Calculated properties

When tetragonal Pd3Sc2Y in No. 123 (-1.6% equibiaxial strain in (001)) is calculated with r2SCAN meta-GGA, the DOS near EF (about ±0.2 eV) is 0.603 states/eV per atom and the avg. in-plane stress (+ = tension) is -3.152 GPa.

When tetragonal Ac2BiHO in No. 119 is calculated with r2SCAN meta-GGA, the density of states at the Fermi energy including spin-orbit interaction is 0.07 per eV per atom.

When orthorhombic At3La in No. 63 is calculated with r2SCAN+rVV10, the distance to the convex hull is 0.0 meV per atom, the calculated density is 7.56 g/cm^3 and the ΔHf (incl. SOC) is -1.351 eV per atom.

We ran G0W0 from r2SCAN on cubic Ba2MgO6Ta in No. 225 and found that its reduction in band dispersion at EF by G₀W₀ corrections to r²SCAN is 3 %, its G0W0 occupied bandwidth (r2SCAN starting point) is 5.50 eV and its G0W0 quasiparticle weight at the Fermi level (r2SCAN starting point) is 0.45.